Calculated properties

Y2CdPb3 (Cmmm) by r2SCAN, with independent particles → k (film, λ = 248 nm) 2.47, real part of the film's complex refractive index at 248 nm 1.46